First-principles data

With PBEsol, we obtain for cubic BaZrO3 (Pm-3m, #221) a cell volume (5 atoms) of 73.07 Å³ and a volume per atom of 14.61 Å³. With HSE06, we obtain for Li3Sr2NbP4 (P-3m1) a cell volume of 441.6 Å³ and a number of formula units Z of 2.